Simulation summary

[OFR2] YHOSe in #11, -3% biaxial strain in the (001) plane: computed minimum vertical band gap = 2.699 eV
[HSE06+D3] C₂BiO₃ in #12: computed minimum vertical band gap = 3.868 eV